## NaFeP₂O₇ [P2₁/c]
r2SCAN+U results
elastic constant (C44): 68.7 GPa
elastic constant (C55): 40.0 GPa
elastic constant (C66): 50.5 GPa
elastic constant (C15): -5.2 GPa
elastic constant (C25): -8.6 GPa
elastic constant (C35): 4.0 GPa

## RaTcF₆ [R3̄m]
r2SCAN meta-GGA results
formation energy: -3.12 eV per atom

## HfNiGe₂(100) [Pmn2₁], slab thickness = 3.9 Å
DFT-LDA results
density of states within about 0.2 eV of the Fermi level: 0.519 states/eV per atom

## Rb₂HgSnTe₄ [I4̄2m], holes
r2SCAN + spin-orbit coupling results
remark: The undoped crystal's own electrons and holes change the coefficient by 10 μV/K or more up to 10¹⁸ per cm³ at 600 K and up to 10¹⁹ at 900 K, and the second set's often at heavier doping and lower temperature too. Those values, of which some even have their sign reversed, hang on the gap, and on giving electrons and holes the same relaxation time. r2SCAN usually makes a gap too narrow. HSE06 gives these bands a gap of 1.00 eV
highest power factor over relaxation time (300 K): 7.4 ×10¹⁰ W/(m K² s)
highest power factor over relaxation time (600 K): 19 ×10¹⁰ W/(m K² s)
highest power factor over relaxation time (900 K): 27 ×10¹⁰ W/(m K² s)

## Ni₅PdPt₆ [Immm]
r2SCAN meta-GGA results
mean Bader charge (Ni): 0.45 e
mean Bader charge (Pd): 0.03 e
mean Bader charge (Pt): -0.38 e

## NbV5C4 [P4/m]
r2SCAN meta-GGA results
density of states within about 0.4 eV of the Fermi level: 0.511 states/eV per atom
Young's modulus (Hill average): 389.9 GPa
energy of mixing from Nb3C2 and V3C2 in the P4/mbm structure: 100.6 meV/atom

## HfZrSnC [P6₃mc]
r2SCAN meta-GGA results
reflectance (450 nm): 49 %
reflectance (550 nm): 47 %
reflectance (633 nm): 47 %
reflectance (650 nm): 48 %

## Ca₂ZrSnN₄ [P2/m]
HSE12s results
lowest optical phonon at the zone centre (negative if imaginary): 108.9 cm⁻¹